Q: What does r²SCAN+U give for monoclinic BiCrF5 (C2/c)?
A: The electrons per atom (filled shells, F 2p) is 5.6 and the band centre from the valence band top (filled shells, F 2p) is -5.84 eV.